CdPbPAs (R3m, #160) / OFR2 / unit-cell volume (hexagonal axes): 335.8 Å³ / number of formula units Z: 3